First-principles data

- Ca4Mn3SbO12 (P-1): r2SCAN+U resistivity times mean free path along worst axis 65.3 ×10⁻¹⁶ Ω m², spin polarisation of current 100 %
- CaCoZn3 (Cmcm): r²SCAN resistivity times mean free path along worst axis 28.8 ×10⁻¹⁶ Ω m²
- La3NiZn (C2/m): r²SCAN resistivity times mean free path along worst axis 34.4 ×10⁻¹⁶ Ω m²
- Sc2TiPd3 (Cmmm): r²SCAN resistivity times mean free path along worst axis 19.9 ×10⁻¹⁶ Ω m²
- Hf3Mn4Si4 (Immm): r²SCAN resistivity times mean free path along worst axis 110 ×10⁻¹⁶ Ω m²
- Sc2Au6In (C2/m): r²SCAN resistivity times mean free path along worst axis 33.8 ×10⁻¹⁶ Ω m²
- orthorhombic Fe3B (Pnma): r²SCAN resistivity times mean free path along worst axis 21.7 ×10⁻¹⁶ Ω m², spin polarisation of current 32 %
- RuPtP (Pnma): r²SCAN resistivity times mean free path along worst axis 16.7 ×10⁻¹⁶ Ω m²
- Ti2Ir3Al (Cmmm): r²SCAN resistivity times mean free path along worst axis 22.0 ×10⁻¹⁶ Ω m²
- ScTi2Se4 (C2/m): r²SCAN resistivity times mean free path along worst axis 441 ×10⁻¹⁶ Ω m²
- Pd3Zn (P63/mmc): r²SCAN resistivity times mean free path along worst axis 9.28 ×10⁻¹⁶ Ω m²
- AgGaAl5 (P4/mmm): r²SCAN resistivity times mean free path along worst axis 9.71 ×10⁻¹⁶ Ω m²
- Sc3In (Pmmn): r²SCAN resistivity times mean free path along worst axis 39.7 ×10⁻¹⁶ Ω m², spin polarisation of current 14 %
- ScZr2Sn2 (P4/mbm): r²SCAN resistivity times mean free path along worst axis 50.7 ×10⁻¹⁶ Ω m²
- CaMg7Ni5 (Imm2): r²SCAN resistivity times mean free path along worst axis 22.1 ×10⁻¹⁶ Ω m²
- YZrCu4Si4 (P4/mmm): r²SCAN resistivity times mean free path along worst axis 21.1 ×10⁻¹⁶ Ω m²